DFT results

Crystal; Space group; Method; Result; lab value
YCu2AlSi; I4mm; r²SCAN; "energy above hull 53 meV/atom; cohesive energy 4.56 eV/atom; states at Fermi level 0.30 per eV per atom; unenhanced Sommerfeld coefficient 3.55 mJ/(mol K²); density 5.49 g/cm³"; -
WCo₄Pt; F4̄3m, No. 216; PBEsol+DMFT; electronic heat capacity coefficient γ 54.540 mJ/(mol K²); -
ThOS; P4/nmm, No. 129; r²SCAN; "vibrational entropy (50 K) 6.6 J/(mol K); vibrational entropy (100 K) 23.1 J/(mol K); vibrational entropy (200 K) 54.9 J/(mol K); vibrational entropy (298 K) 79.5 J/(mol K); vibrational entropy (600 K) 127.8 J/(mol K); vibrational entropy (1000 K) 165.3 J/(mol K)"; standard entropy 76.34 J/(mol K) (PbFCl type, 298.15 K, integrated measured heat capacity)
ordered Sn₂Se₀.₅S₂.₅; C2/m, No. 12; r2SCAN+rVV10; "vibrational entropy (50 K) 25.0 J/(mol K); vibrational entropy (100 K) 68.5 J/(mol K); vibrational entropy (200 K) 137.0 J/(mol K); vibrational entropy (298 K) 183.0 J/(mol K); vibrational entropy (600 K) 267.5 J/(mol K); vibrational entropy (1000 K) 330.5 J/(mol K)"; -
ordered ZrGe₀.₂₅Si₀.₇₅; P2₁/m, No. 11; r2SCAN, quasi-harmonic to first order, at constant pressure, with the electrons' part, if any; heat capacity at constant pressure at 300 K by r2SCAN 45.4 J/(mol K); -
LaRuIn₂; Cmcm, No. 63; r²SCAN; "energy above hull 0.0 meV/atom; cohesive energy 4.28 eV/atom; states at Fermi level 0.40 per eV per atom; unenhanced Sommerfeld coefficient 3.80 mJ/(mol K²); density 8.39 g/cm³"; -
CaLaNiFeO₆; Pc, No. 7; r2SCAN+U; "energy above hull 0.0 meV/atom; states at Fermi level 0.04 per eV per atom; unenhanced Sommerfeld coefficient 0.8 mJ/(mol K²); density 5.82 g/cm³"; -
Sr2YNbO6; P21/c; r²SCAN; "isochoric heat capacity (50 K) 39 J/(mol K); isochoric heat capacity (100 K) 99 J/(mol K); isochoric heat capacity (200 K) 171 J/(mol K); isochoric heat capacity (298 K) 204 J/(mol K); isochoric heat capacity (600 K) 236 J/(mol K); isochoric heat capacity (1000 K) 244 J/(mol K)"; -
Hf₂SnN MAX phase; -; r2SCAN, harmonic; "ratio of the lowest phonon gap's upper edge to its lower (1 if there is no gap) by r2SCAN 2; zero-point energy by r2SCAN 39.8 meV per atom; vibrational entropy at 298 K by r2SCAN 124.4 J/(mol K)"; -
Na2ScPaSe4; P2/m; r²SCAN; "energy above hull 31 meV/atom; cohesive energy 4.50 eV/atom; states at Fermi level 0.37 per eV per atom; unenhanced Sommerfeld coefficient 6.88 mJ/(mol K²); density 5.38 g/cm³; formation energy with spin-orbit coupling -1.662 eV/atom"; -
Sc₂Zr₄Ti; R3m, No. 160; r²SCAN; "energy above hull 75 meV/atom; cohesive energy 5.01 eV/atom; states at Fermi level 1.03 per eV per atom; unenhanced Sommerfeld coefficient 16.94 mJ/(mol K²); density 5.20 g/cm³"; -
Ca₃Al₂N₄; Pnna, No. 52; r²SCAN; "isochoric heat capacity (50 K) 19.8 J/(mol K); isochoric heat capacity (100 K) 63.9 J/(mol K); isochoric heat capacity (200 K) 129.6 J/(mol K); isochoric heat capacity (298 K) 167.4 J/(mol K); isochoric heat capacity (600 K) 206.1 J/(mol K); isochoric heat capacity (1000 K) 217.8 J/(mol K)"; -